{"compound": "Ag3Sn3Se8", "space_group": "R-3m", "method": "r2SCAN+rVV10", "energy above the convex hull [meV atom⁻¹]": 32, "cohesive energy [eV/atom]": 3.26, "total DOS at the Fermi energy [per eV per atom]": 0.46, "bare Sommerfeld coefficient [mJ/(mol K²)]": 15.0, "ρ [g/cc]": 6.13, "energy of formation including the spin-orbit interaction [eV/atom]": -0.293}
{"compound": "orthorhombic BaPt5Sn3", "space_group": "Cmcm", "method": "DFT (r2SCAN)", "energy above the convex hull [meV atom⁻¹]": 44, "cohesive energy [eV/atom]": 5.12, "total DOS at the Fermi energy [per eV per atom]": 0.37, "bare Sommerfeld coefficient [mJ/(mol K²)]": 7.92, "ρ [g/cc]": 12.46, "energy of formation including the spin-orbit interaction [eV/atom]": -0.605}